Calculated properties

crystal & symmetry & system & method & remark & result \\
\hline
NaAu2 & Fd-3m & - & r²SCAN & - & bulk modulus 84 GPa \\
CdIr$_4$Y & F-43m, no. 216 & - & PBEsol with the coupling to phonons & - & Sommerfeld coefficient γ 50.33 mJ/(mol K²) \\
CuAu-ordered GaAs$_{0.5}$Sb$_{0.5}$ & - & - & PET-OMAD-S (machine-learned potential) & - & bulk modulus 54 GPa \\
ordered NaI$_{0.75}$Cl$_{0.25}$ & Pm-3m, no. 221 & - & mBJ & - & calculated band gap 6.08 eV \\
NiAs-type BeSe & - & - & r²SCAN & - & formation energy -0.37 eV per atom \\
Li2CaBi & Fm-3m & - & r²SCAN & the magnetic order is undecided & net magnetic moment 0.23 μB per atom \\
Ga$_3$NP$_2$ & P3m1, no. 156 & - & PBEsol & - & shear modulus (Hill average) 52.46 GPa; Young's modulus (Hill average) 133.7 GPa; elastic constant C11 166.6 GPa; elastic constant C12 65.58 GPa; elastic constant C13 53.21 GPa; elastic constant C33 215.4 GPa \\
F$_4$K$_3$Tl & R3m, no. 160 & - & r²SCAN & - & calculated band gap 4.05 eV \\
Ca$_2$Cl$_3$ & P6$_3$mc, no. 186 & - & r²SCAN+rVV10 & - & net magnetic moment 0.00 μB per atom \\
rutile SnO2 & P42/mnm & +0.75% biaxial strain in the (001) plane & mBJ & - & hole mass (harmonic mean over directions) 1.727 m_e \\
AuK$_2$NbO$_4$ & Amm2, no. 38 & - & r²SCAN+rVV10 & - & volume 15.8 Å³ per atom \\
AsMgRh$_2$ & Fm-3m, no. 225 & - & r²SCAN+rVV10 & - & volume 14.2 Å³ per atom \\